silver indium disulfide [Amm2] by PBEsol → energy relative to the Pmn21 order 14.05 meV/atom